Calculated properties

DFT (r2SCAN) run on Nb2PtZn3 (space group P63/mmc) finished: bulk elastic modulus = 183 GPa
DFT (r2SCAN) run on Sc3Bi2Se (space group Fddd) finished: bulk elastic modulus = 69 GPa
DFT (r2SCAN) run on PtSiSb (space group P2_1/c) finished: bulk elastic modulus = 134 GPa
hybrid DFT (HSE06) run on Si2Ge3C (space group Imm2) finished: bulk elastic modulus = 106 GPa